crystal & symmetry & case & method & lowest Γ-point phonon frequency excluding acoustic modes (imaginary reported as negative) [cm-1] \\
\hline
OsTlOCl4 & C2/m & +3% biaxial strain in the (100) plane & r2SCAN+rVV10 & 35.65 \\